Calculated properties

Within r2SCAN+rVV10, Cd2ZnTe3 (space group Imm2) is found to have a net moment per formula unit of 0.00 μB. Within r2SCAN+rVV10, TaNb2Se5 (space group P2_1/m) (remark: the magnetic order is undecided) is found to have a net magnetic moment of 0.00 μB per formula unit. Within GGA-PBE, K4SrU3O12 (space group Im-3m) is found to have a net moment per formula unit of 0.00 μB. Within r2SCAN+U, NiFe2TcO6 (space group R3) is found to have a total spin moment of 1.0 μB per formula unit. Na2ZnGeO4 (space group Pc) was studied in r²SCAN, where its total magnetic moment per formula unit equals 0.00 μB. half-Heusler TaCoSn (space group F-43m) was studied in r²SCAN, where its total spin moment per formula unit equals 0.00 μB. KSr3Ir2Ta2O12 (space group Pn-3) was studied in r²SCAN, where its total spin moment equals 1.0 μB/formula unit. Within vdW-DF-C09, Mn3Co (space group P4/mmm) (remark: doubtful) is found to have a magnetic moment of 5.69 μB/formula unit. Within r²SCAN, MgPd2Ga (space group P4/mmm) is found to have a net magnetisation of 0.00 μB per formula unit. Sc5HfIn2 (space group Pbam) was studied in r²SCAN, where its total spin moment equals 4.28 μB/formula unit. Within LDA, fluorite-type PtSn2 is found to have a total spin moment of 0.00 μB per formula unit. Within r2SCAN+rVV10, spinel Lu2CdSe4 is found to have a magnetic moment per formula unit of 0.00 μB. Within GGA-PBEsol, Co7Ni5 (space group Pmm2) is found to have a magnetic moment per formula unit of 14.68 μB. Within r2SCAN+rVV10, V2MoSe6 (space group P-6m2) (remark: another spin order may be lower) is found to have a total magnetization per formula unit of 2.00 μ_B. Within r²SCAN, Ta3BeB5 (space group P-62m) is found to have a magnetic moment per formula unit of 0.00 μB. Hf2SnV2Se10 (space group P-3m1) was studied in HSE (remark: another spin order may be lower), where its magnetic moment equals 2.00 μB/formula unit. ThMnBiN (space group P4/nmm) was studied in r2SCAN+rVV10, where its total spin moment per formula unit equals 0.00 μB. WIr2Co (space group I4/mmm) was studied in rVV10+SOC (remark: another spin order may be lower), where its total spin moment per formula unit equals 1.33 μB. Within HSE06+D3, antimony(III) fluoride (space group R-3) is found to have a magnetic moment of 0.00 μB per formula unit. magnesium hexafluorostannate (space group R-3) was studied in r²SCAN, where its magnetic moment per formula unit equals 0.00 μB. ZrTa2Os2Ir (space group Imma) was studied in r²SCAN, where its magnetic moment equals 0.00 μB/formula unit. Within r²SCAN, CsLiNpSe2S (space group Cmcm) is found to have a magnetic moment of 3.0 μB/formula unit. TiV3Ni12 (space group P4/mmm) was studied in r²SCAN, where its total spin moment per formula unit equals 0.00 μB. Within r²SCAN, sodium thioarsenite (space group P2_13) is found to have a total spin moment of 0.00 μB per formula unit. Within r²SCAN, Ba2CaO3 (space group P-3m1) is found to have a total magnetic moment of 0.00 μB per formula unit. Within r²SCAN, ThAu2In (space group Fm-3m) is found to have a total magnetic moment per formula unit of 0.00 μB. NaMgAlF6 (space group R3) was studied in r²SCAN, where its total magnetic moment equals 0.00 μB/formula unit. Within r2SCAN+U, MnFeO2 (space group C2/m) is found to have a total spin moment per formula unit of 0.00 μB. Within r2SCAN+D4, Zr2PSe2 (space group R-3m) is found to have a total spin moment of 0.00 μB per formula unit. Hg2P2Se6 (space group P-1) was studied in rev-vdW-DF2, where its magnetic moment equals 0.00 μB per formula unit. Within r²SCAN, CeRuIn5 (space group P4/mmm) is found to have a net moment per formula unit of 0.00 μB. yttrium scandate (space group R3c) was studied in r²SCAN, where its total spin moment equals 0.00 μB per formula unit.